Compound	Space group	Case	Functional	Result	experiment
Pu3RbCs4O12	No. 139	-	r2SCAN+U	magnetic moment 0.1 μB/atom	-
RhZrMg	No. 129	(100) surface plane, 13.0 Å film	GGA-PBEsol	surface energy 1.9 J/m2	-
ReK2Br4Cl2	No. 12	-	r2SCAN+rVV10	hole mass (at 3° from the normal to the bc plane) 1.3 m_e; hole mass (at 3° from c) 2.5 m_e; hole mass (along b) 2.7 m_e	-
ThOTe (001) (P4/nmm) on a Si (100) (Fd-3m) substrate	-	-	r2SCAN+rVV10	shortest distance across 2.60 Å; interface dipole -0.23 eV	-
rocksalt CaTe	-	+4.5% biaxial strain in the (110) plane, other dimensions held	OFR2	energy relative to the unstrained cell 34.22 meV/atom; mean in-plane stress, positive in tension 3.728 GPa	-
beta-TaLi3O4	No. 15	at 300 K	r²SCAN	frequency below which heat is carried (50%) 53 cm-1; frequency below which heat is carried (90%) 152 cm-1	-
AlCuSi2N4	No. 7	-	r2SCAN+rVV10	magnetic moment 0.0 μB/atom	-
NbSbO4	No. 33	-	r²SCAN	energy above hull 0.0 meV/atom; cohesive energy 5.69 eV/atom; density 5.66 g/cm³; formation energy with spin-orbit coupling -2.296 eV/atom	density 5.68 g/cm³ (stibiocolumbite, calculated from unit cell, X-ray)